Within r2SCAN meta-GGA, monoclinic Ag3SbO4 (space group C2/c, No. 15) is found to have a ⟨dNN⟩ (Sb site, 4-fold coordination) of 1.900 Å.